Simulation summary

1. ZnBiInS4 (space group Imma): PET-MAD-S 1.6+D3(BJ) (machine-learned potential) (remark: without LO-TO splitting) ω_max(Γ) 346 cm-1
2. Ag3Cd (space group Pm-3m): PBEsol (remark: without LO-TO splitting) ω_max(Γ) 163 cm-1
3. SrAl2As2 (space group R-3m): r2SCAN+rVV10 (remark: without LO-TO splitting) ω_max(Γ) 430 cm-1
4. LaBrI2 (space group Cmcm), +1.5% isotropic strain within the (010) plane: HSE06+D3 (remark: without LO-TO splitting) ω_max(Γ) 162 cm-1